compound  functional  remark  result
SiGe (50% Ge)/SiSn (12.5% Sn) heterostructure, (001) orientation, at the in-plane lattice constant of Si0.125Ge0.875  HSE06 + spin-orbit coupling  -  barrier height for electrons going from Si0.5Ge0.5 to Si0.875Sn0.125 -0.154 eV; barrier height for holes going from Si0.5Ge0.5 to Si0.875Sn0.125 0.109 eV; theoretical energy gap of Si0.5Ge0.5 0.747 eV; theoretical energy gap of Si0.875Sn0.125 0.703 eV
InGaAs (56.25% In)/InAlAs (68.75% In) heterostructure, (001) orientation, at the in-plane lattice constant of In0.625Al0.375As  HSE06 + spin-orbit coupling  -  barrier height for electrons going from In0.5625Ga0.4375As to In0.6875Al0.3125As 0.295 eV; barrier height for holes going from In0.5625Ga0.4375As to In0.6875Al0.3125As 0.154 eV; theoretical energy gap of In0.5625Ga0.4375As 0.540 eV; theoretical energy gap of In0.6875Al0.3125As 0.990 eV
Ge/GaAs0.1875P0.4375Sb0.375 on Ge(110)  HSE06 + spin-orbit coupling  this method failed a lab check: barrier for electrons  barrier height for electrons going from Ge to GaAs0.1875P0.4375Sb0.375 0.267 eV
AlAsP (43.75% P)/GaAs heterostructure, (110) orientation, at the in-plane lattice constant of GaAs  HSE06 + spin-orbit coupling  -  barrier height for electrons going from AlAs0.5625P0.4375 to GaAs 0.044 eV; barrier height for holes going from AlAs0.5625P0.4375 to GaAs -0.729 eV; theoretical energy gap of AlAs0.5625P0.4375 1.989 eV; theoretical energy gap of GaAs 1.304 eV
In0.125Al0.875As0.25Sb0.75/InAs heterostructure, (001) orientation, at the in-plane lattice constant of GaSb  HSE06 + spin-orbit coupling  -  barrier height for electrons going from In0.125Al0.875As0.25Sb0.75 to InAs -1.299 eV; barrier height for holes going from In0.125Al0.875As0.25Sb0.75 to InAs 0.151 eV; theoretical energy gap of In0.125Al0.875As0.25Sb0.75 1.410 eV; theoretical energy gap of InAs 0.263 eV
InSb/InAlSb (68.75% In) heterostructure, (001) orientation, at the in-plane lattice constant of InSb  HSE06 + spin-orbit coupling  -  barrier height for electrons going from InSb to In0.6875Al0.3125Sb 0.316 eV; barrier height for holes going from InSb to In0.6875Al0.3125Sb 0.055 eV; theoretical energy gap of InSb 0.077 eV; theoretical energy gap of In0.6875Al0.3125Sb 0.448 eV
Al0.75Ga0.25As0.375P0.4375Sb0.1875/GaAsP (37.5% P) heterostructure, (001) orientation, at the in-plane lattice constant of GaAs  HSE06 + spin-orbit coupling  -  barrier height for electrons going from Al0.75Ga0.25As0.375P0.4375Sb0.1875 to GaAs0.625P0.375 0.128 eV; barrier height for holes going from Al0.75Ga0.25As0.375P0.4375Sb0.1875 to GaAs0.625P0.375 -0.153 eV; theoretical energy gap of Al0.75Ga0.25As0.375P0.4375Sb0.1875 1.630 eV; theoretical energy gap of GaAs0.625P0.375 1.605 eV
ZnSe/Si0.03125Ge0.90625Sn0.0625 heterostructure, (110) orientation, at the in-plane lattice constant of Ge  HSE06 + spin-orbit coupling  this method failed a lab check: barrier for electrons  barrier height for electrons going from ZnSe to Si0.03125Ge0.90625Sn0.0625 -0.133 eV
NaTaO3/LaAlO3 heterostructure, (001) orientation, at the in-plane lattice constant of Sr0.5Pb0.5GeO3  a dielectric-dependent hybrid + spin-orbit coupling  this method failed a lab check: barrier for electrons  barrier height for electrons going from NaTaO3 to LaAlO3 1.42 eV
GaAsSb (37.5% Sb)/InAsP (56.25% P) heterostructure, (001) orientation, at the in-plane lattice constant of InP  HSE06 + spin-orbit coupling  -  barrier height for electrons going from GaAs0.625Sb0.375 to InAs0.4375P0.5625 -0.246 eV; barrier height for holes going from GaAs0.625Sb0.375 to InAs0.4375P0.5625 0.506 eV; theoretical energy gap of GaAs0.625Sb0.375 0.637 eV; theoretical energy gap of InAs0.4375P0.5625 0.896 eV
SrSn0.25Ti0.75O3/KTaO3 heterostructure, (001) orientation, at the in-plane lattice constant of KTaO3  a dielectric-dependent hybrid + spin-orbit coupling  this method failed a lab check: barrier for electrons  barrier height for electrons going from SrSn0.25Ti0.75O3 to KTaO3 -0.110 eV
K0.5Na0.5Ta0.75Sb0.25O3/Sr0.5Pb0.5Hf0.5Ge0.5O3 on NdGaO3(001)  a dielectric-dependent hybrid + spin-orbit coupling  this method failed a lab check: barrier for electrons  barrier height for electrons going from K0.5Na0.5Ta0.75Sb0.25O3 to Sr0.5Pb0.5Hf0.5Ge0.5O3 0.916 eV